DFT results

LaZn4Ga3 (P4/mmm)
functional: DFT-r2SCAN
absorption cross section per unit volume of a small sphere in water from 400 to 700 nm: 10 μm²/μm³
absorption cross section per unit volume of a small sphere in water from 700 to 1350 nm: 6.6 μm²/μm³

Zr2Co3Cu (P63/mmc)
functional: DFT-r2SCAN
absorption cross section per unit volume of a small sphere in water from 400 to 700 nm: 13 μm²/μm³
absorption cross section per unit volume of a small sphere in water from 700 to 1350 nm: 3.3 μm²/μm³

CaAg6Ge2 (P4/mmm)
functional: DFT-r2SCAN
absorption cross section per unit volume of a small sphere in water from 400 to 700 nm: 21 μm²/μm³
absorption cross section per unit volume of a small sphere in water from 700 to 1350 nm: 6.3 μm²/μm³

Ba-Mg-In compound BaMgIn2 (No. 166)
functional: DFT-r2SCAN
absorption cross section per unit volume of a small sphere in water from 400 to 700 nm: 15 μm²/μm³
absorption cross section per unit volume of a small sphere in water from 700 to 1350 nm: 5.3 μm²/μm³

Nb-Fe-Al compound NbFeAl2 (No. 123)
functional: DFT-r2SCAN
absorption cross section per unit volume of a small sphere in water from 400 to 700 nm: 13 μm²/μm³
absorption cross section per unit volume of a small sphere in water from 700 to 1350 nm: 5.9 μm²/μm³

Ta2VRu5 (Pbam)
functional: DFT-r2SCAN
absorption cross section per unit volume of a small sphere in water from 400 to 700 nm: 6.4 μm²/μm³
absorption cross section per unit volume of a small sphere in water from 700 to 1350 nm: 3.3 μm²/μm³

W4Mo5 (I4/mmm)
functional: DFT-r2SCAN
absorption cross section per unit volume of a small sphere in water from 400 to 700 nm: 9.3 μm²/μm³
absorption cross section per unit volume of a small sphere in water from 700 to 1350 nm: 5.1 μm²/μm³

Sc3N2S (P63/mmc)
functional: DFT-r2SCAN
absorption cross section per unit volume of a small sphere in water from 400 to 700 nm: 15 μm²/μm³
absorption cross section per unit volume of a small sphere in water from 700 to 1350 nm: 14 μm²/μm³

ZnTi4SiN2 (No. 187)
functional: DFT-r2SCAN
absorption cross section per unit volume of a small sphere in water from 400 to 700 nm: 16 μm²/μm³
absorption cross section per unit volume of a small sphere in water from 700 to 1350 nm: 5.2 μm²/μm³

palladium gold selenide (Pd5AuSe8) (No. 216)
functional: DFT-r2SCAN
absorption cross section per unit volume of a small sphere in water from 400 to 700 nm: 19 μm²/μm³
absorption cross section per unit volume of a small sphere in water from 700 to 1350 nm: 5.3 μm²/μm³

ordered Ba0.5Sr0.5AuSb (No. 164)
functional: r2SCAN+rVV10
absorption cross section per unit volume of a small sphere in water from 400 to 700 nm: 14 μm²/μm³
absorption cross section per unit volume of a small sphere in water from 700 to 1350 nm: 2.5 μm²/μm³

Rh5Y2GeB2 (No. 127)
functional: DFT-r2SCAN
absorption cross section per unit volume of a small sphere in water from 400 to 700 nm: 13 μm²/μm³
absorption cross section per unit volume of a small sphere in water from 700 to 1350 nm: 5.9 μm²/μm³

Sr2Pt4InGa3 (P-4m2)
functional: DFT-r2SCAN
absorption cross section per unit volume of a small sphere in water from 400 to 700 nm: 28 μm²/μm³
absorption cross section per unit volume of a small sphere in water from 700 to 1350 nm: 5.0 μm²/μm³

calcium lanthanum cobalt boride (CaLaCo4B4) (No. 123)
functional: DFT-r2SCAN
absorption cross section per unit volume of a small sphere in water from 400 to 700 nm: 18 μm²/μm³
absorption cross section per unit volume of a small sphere in water from 700 to 1350 nm: 6.6 μm²/μm³

Y5Sc (P-62m)
functional: DFT-r2SCAN
absorption cross section per unit volume of a small sphere in water from 400 to 700 nm: 18 μm²/μm³
absorption cross section per unit volume of a small sphere in water from 700 to 1350 nm: 6.0 μm²/μm³

ordered Zr0.5Ti1.5CS (No. 156)
functional: DFT-r2SCAN
absorption cross section per unit volume of a small sphere in water from 400 to 700 nm: 19 μm²/μm³
absorption cross section per unit volume of a small sphere in water from 700 to 1350 nm: 6.4 μm²/μm³

palladium gold selenide (PdAuSe4) (No. 10)
functional: DFT-r2SCAN
absorption cross section per unit volume of a small sphere in water from 400 to 700 nm: 16 μm²/μm³
absorption cross section per unit volume of a small sphere in water from 700 to 1350 nm: 6.8 μm²/μm³

La-Rh-Tl compound LaRhTl (No. 189)
functional: DFT-r2SCAN
absorption cross section per unit volume of a small sphere in water from 400 to 700 nm: 16 μm²/μm³
absorption cross section per unit volume of a small sphere in water from 700 to 1350 nm: 6.5 μm²/μm³

Rh4Zn3Sn (P4/mmm)
functional: DFT-r2SCAN
absorption cross section per unit volume of a small sphere in water from 400 to 700 nm: 17 μm²/μm³
absorption cross section per unit volume of a small sphere in water from 700 to 1350 nm: 7.2 μm²/μm³

Ba-Au-Zn compound BaAu6Zn12 (No. 166)
functional: DFT-r2SCAN
absorption cross section per unit volume of a small sphere in water from 400 to 700 nm: 14 μm²/μm³
absorption cross section per unit volume of a small sphere in water from 700 to 1350 nm: 3.9 μm²/μm³

CrPt6Al (P4/mmm)
functional: DFT-r2SCAN
absorption cross section per unit volume of a small sphere in water from 400 to 700 nm: 11 μm²/μm³
absorption cross section per unit volume of a small sphere in water from 700 to 1350 nm: 4.3 μm²/μm³

ordered Zr0.5Ti0.5Zn (No. 123)
functional: DFT-r2SCAN
absorption cross section per unit volume of a small sphere in water from 400 to 700 nm: 15 μm²/μm³
absorption cross section per unit volume of a small sphere in water from 700 to 1350 nm: 4.2 μm²/μm³

Ba-Pt-Au-Bi compound Ba2Pt3AuBi4 (No. 115)
functional: r2SCAN+rVV10
absorption cross section per unit volume of a small sphere in water from 400 to 700 nm: 21 μm²/μm³
absorption cross section per unit volume of a small sphere in water from 700 to 1350 nm: 6.8 μm²/μm³

La-Pt-Zn-Ga compound LaPt2ZnGa (No. 119)
functional: DFT-r2SCAN
absorption cross section per unit volume of a small sphere in water from 400 to 700 nm: 21 μm²/μm³
absorption cross section per unit volume of a small sphere in water from 700 to 1350 nm: 5.0 μm²/μm³

calcium rhodium germanide (Ca2Rh2Ge) (No. 15)
functional: DFT-r2SCAN
absorption cross section per unit volume of a small sphere in water from 400 to 700 nm: 17 μm²/μm³
absorption cross section per unit volume of a small sphere in water from 700 to 1350 nm: 5.6 μm²/μm³

erbium platinum silicide (ErPt2Si2) (No. 129)
functional: DFT-r2SCAN
absorption cross section per unit volume of a small sphere in water from 400 to 700 nm: 20 μm²/μm³
absorption cross section per unit volume of a small sphere in water from 700 to 1350 nm: 7.9 μm²/μm³

Ba-Sr-Mg-Al compound BaSrMgAl (No. 216)
functional: DFT-r2SCAN
absorption cross section per unit volume of a small sphere in water from 400 to 700 nm: 29 μm²/μm³
absorption cross section per unit volume of a small sphere in water from 700 to 1350 nm: 7.4 μm²/μm³

calcium nickel phosphide (Ca3Ni4P4) (No. 71)
functional: DFT-r2SCAN
absorption cross section per unit volume of a small sphere in water from 400 to 700 nm: 24 μm²/μm³
absorption cross section per unit volume of a small sphere in water from 700 to 1350 nm: 8.7 μm²/μm³

Y-Mg-In compound Y3MgIn2 (No. 65)
functional: DFT-r2SCAN
absorption cross section per unit volume of a small sphere in water from 400 to 700 nm: 16 μm²/μm³
absorption cross section per unit volume of a small sphere in water from 700 to 1350 nm: 3.6 μm²/μm³

Ti-V-Al compound TiVAl2 (No. 123)
functional: DFT-r2SCAN
absorption cross section per unit volume of a small sphere in water from 400 to 700 nm: 15 μm²/μm³
absorption cross section per unit volume of a small sphere in water from 700 to 1350 nm: 4.8 μm²/μm³

Nb-Pd-Au compound Nb6PdAu (No. 65)
functional: DFT-r2SCAN
absorption cross section per unit volume of a small sphere in water from 400 to 700 nm: 13 μm²/μm³
absorption cross section per unit volume of a small sphere in water from 700 to 1350 nm: 2.4 μm²/μm³

barium silver phosphide (Ba4AgP) (No. 123)
functional: DFT-r2SCAN
absorption cross section per unit volume of a small sphere in water from 400 to 700 nm: 14 μm²/μm³
absorption cross section per unit volume of a small sphere in water from 700 to 1350 nm: 19 μm²/μm³